Calculated properties

r2SCAN run on ScZrSn2 (P2/c) finished: density of states at the Fermi level = 0.30 per eV per atom
r2SCAN run on ZrCoAs (Pnma) finished: density of states at the Fermi level = 0.19 per eV per atom
r2SCAN run on Rh5GeSi2 (Pbam) finished: density of states at the Fermi level = 0.53 per eV per atom
r2SCAN run on La2MgSn (Fm-3m) finished: density of states at the Fermi level = 0.63 per eV per atom
r2SCAN+rVV10 run on Cs(NH3)2Te (C2/c) finished: density of states at the Fermi level = 0.013 per eV per atom
r2SCAN run on Ba2Pd4CuSb3 (P-4m2) finished: density of states at the Fermi level = 0.48 per eV per atom
r2SCAN run on Ca2Rh4InGa3 (P-4m2) finished: density of states at the Fermi level = 0.35 per eV per atom
r2SCAN run on VZn3 (P4/mmm) finished: density of states at the Fermi level = 0.40 per eV per atom
r2SCAN run on Sc3Pd (Cmcm) finished: density of states at the Fermi level = 0.85 per eV per atom
r2SCAN run on MgMn2FeC (P4/mmm) finished: density of states at the Fermi level = 0.49 per eV per atom
r2SCAN run on LaMg5Ni (Cmcm) finished: density of states at the Fermi level = 0.35 per eV per atom
r2SCAN run on Mg3ZrPt4 (Pmma) finished: density of states at the Fermi level = 0.26 per eV per atom
r2SCAN run on Ni2PdSe4 (Fd-3m) finished: density of states at the Fermi level = 0.45 per eV per atom
r2SCAN run on Ti8C3ON3 (R-3m) finished: density of states at the Fermi level = 0.58 per eV per atom
r2SCAN run on Ni5Ge (Cmmm) finished: density of states at the Fermi level = 0.83 per eV per atom
r2SCAN run on Sr3Pd2 (P4/mbm) finished: density of states at the Fermi level = 0.20 per eV per atom
r2SCAN run on V2RhAl2 (I4/mmm) finished: density of states at the Fermi level = 0.51 per eV per atom
r2SCAN+rVV10 run on Pt2Bi5 (C2/c) finished: density of states at the Fermi level = 0.45 per eV per atom
r2SCAN run on ScPd12In3 (P4/mmm) finished: density of states at the Fermi level = 0.70 per eV per atom
r2SCAN run on Ti2Cu2GeSiAs2 (P-4m2) finished: density of states at the Fermi level = 0.22 per eV per atom
r2SCAN run on Pd9InAl2 (P4/mmm) finished: density of states at the Fermi level = 0.73 per eV per atom
r2SCAN run on Pd13Al5 (C2/m) finished: density of states at the Fermi level = 0.24 per eV per atom
r2SCAN run on Hf2V3Ni (R-3m) finished: density of states at the Fermi level = 0.89 per eV per atom
r2SCAN run on ThIr2 (Fd-3m) finished: density of states at the Fermi level = 1.04 per eV per atom
r2SCAN run on LaYPd2As2 (P-3m1) finished: density of states at the Fermi level = 0.18 per eV per atom
r2SCAN run on Ca2Cu15Ga2 (R-3m) finished: density of states at the Fermi level = 0.38 per eV per atom
r2SCAN run on Sc3Rh4Ge (P4/mmm) finished: density of states at the Fermi level = 0.43 per eV per atom
r2SCAN run on V2Co9Al (P4/mmm) finished: density of states at the Fermi level = 0.86 per eV per atom
r2SCAN run on ScHfCo2Al4 (Amm2) finished: density of states at the Fermi level = 0.60 per eV per atom
r2SCAN+rVV10 run on BaAg2BiAs (P4/nmm) finished: density of states at the Fermi level = 0.25 per eV per atom
r2SCAN run on La3NiWO6S3 (P6_3/m) finished: density of states at the Fermi level = 0.086 per eV per atom
r2SCAN run on Y4AsP2S (P2/m) finished: density of states at the Fermi level = 0.20 per eV per atom